| Formula | Space group | Case | Theory | net spin moment [Bohr magnetons per atom] |
|---|---|---|---|---|
| TiMoSe4 | C2/m | at the lattice parameters of HfTiSe4 | SCAN+rVV10 | 0.3 |